Crystal & Space group & Case & Functional & Remark & Result \\
\hline
La$_{2}$Co$_{3}$Ru & Cm & - & r2SCAN & - & zz component of the Ru electric-field-gradient tensor in its principal axis system -6.11 ×10²¹ V/m²; EFG asymmetry parameter η at the Ru site 0.85; modulus of the ruthenium nuclear quadrupole coupling e²Qq/h 67.9 MHz; max. NQR freq. (Ru) 18.4 MHz \\
zircon-type ytterbium vanadate & - & calculated at 600 K & r2SCAN & - & median phonon mean free path for heat conduction 8.4 nm; κ-weighted median phonon speed 2.8 km/s; median heat-carrier lifetime 3.0 ps \\
Li2HgGeF8 & C2/m & - & r2SCAN & - & avg. Bader charge (Li) 0.93 e; avg. Bader charge (Hg) 1.32 e; avg. Bader charge (Ge) 2.81 e; avg. Bader charge (F) -0.75 e \\
Sr3Al2Si2 & Immm & electrons & r2SCAN with spin–orbit coupling & The undoped crystal's own electrons and holes change the coefficient by 10 μV/K or more up to 10²¹ per cm³ at 300 K, up to 10²¹ at 600 K and up to 10²¹ at 900 K, and the second set's often at heavier doping and lower temperature too. Those values hang on the overlap, and on giving electrons and holes the same relaxation time. r2SCAN can close a real gap. HSE06 gives these bands no gap & max. power factor/τ (T = 300 K) 0.036 ×10¹⁰ W/(m K² s); max. power factor/τ (T = 600 K) 0.28 ×10¹⁰ W/(m K² s); max. power factor/τ (T = 900 K) 0.84 ×10¹⁰ W/(m K² s) \\
Pr$_{2}$InN & Cmcm & - & r2SCAN & - & E$_{f}$ -1.05 eV per atom \\
NaReH2Cl8 & P-1 & - & r2SCAN+rVV10 & - & magnitude of the Re spin magnetic moment with spin-orbit coupling 1.16 Bohr magnetons \\
Sc$_{6}$SbS$_{4}$ & Cmcm & Sb 3d photoelectron line, reference: antimony, in space group 166 & r2SCAN & - & BE relative to E$_{F}$ 527.77 eV; core-level ΔE$_{b}$ -0.43 eV; initial-state core-level shift -0.62 eV; screening contribution to ΔE$_{B}$ 0.20 eV \\
sulvanite Cu$_{3}$NbTe$_{4}$ & P$\bar{4}$3m & point defect W$_\text{Nb}$ & DD-RSH-CAM & further charges may be stable & (+/0) charge transition level above the VBM 0.96 eV; (+/0) charge transition level below the CBM 0.67 eV; (0/-) charge transition level above the VBM 1.41 eV; (0/-) charge transition level below the CBM 0.22 eV \\